| formula | symmetry | theory | remark | result |
|---|---|---|---|---|
| Ge₂PbC₃ | P3m1 | rev-vdW-DF2 | - | unit cell volume (6 atoms) 86.72 Å³; volume per atom 14.45 Å³ |
| HfNbCN | R3m | PET-MAD-S 1.6 (machine-learned potential) | - | unit cell volume (hexagonal axes, 12 atoms) 138.8 Å³ |
| Ti₃VSi₄ | Pm | PBEsol | - | unit cell volume 113.1 Å³; number of formula units Z 1; volume per atom 14.13 Å³ |
| Ag₃AuCl₄ | P4̄3m | r2SCAN+D3(BJ) | - | unit cell volume (8 atoms) 211.0 Å³ |
| Ta2CN | P63/mmc | r2SCAN | - | unit cell volume (Z = 2) 88.80 Å³ |
| CrFe₂CoNi₈ | P4/mmm | MEAM (force field) | - | unit cell volume 134.4 Å³; number of atoms in the cell 12 |
| Ca₂Ir | Fm3̄m | HSE06 | - | unit cell volume (Z = 4) 325.8 Å³; volume per atom 27.15 Å³ |
| Sb₂S₃ | C2 | r2SCAN+rVV10 | - | unit cell volume 520.0 Å³; number of formula units Z 4 |
| chalcopyrite CdSnAs₂ | - | PET-OMat-S (machine-learned potential) | - | unit cell volume 473.6 Å³; number of atoms in the cell 16; volume per atom 29.60 Å³ |
| hexagonal close-packed Ta | - | r2SCAN | - | unit cell volume (2 atoms) 37.09 Å³; volume per atom 18.55 Å³ |
| InCuO | Pma2 | optB88-vdW | doubtful: it relaxed to a cell whose proportions differ from the given one's by over 8% | unit cell volume 207.6 Å³; number of atoms in the cell 12 |
| WMoS₂Te₂ | P6̄m2 | PET-OMat-S+D3(BJ) (machine-learned potential) | - | unit cell volume 123.2 Å³; number of formula units Z 1 |
| Cu₂ZnSnS₂Se₂ | C2 | ωB97X | - | unit cell volume (Z = 2) 352.0 Å³ |
| Zn₂Ga₃AlO₈ | R3̄m | PBEsol | - | unit cell volume (hexagonal axes) 425.6 Å³; number of atoms in the cell 42 |
| MnCo₃Ge₂ | Pmma | r2SCAN | - | unit cell volume 144.5 Å³; number of formula units Z 2 |
| TiTaC | I4₁md | r2SCAN+SOC | - | unit cell volume (24 atoms) 322.4 Å³ |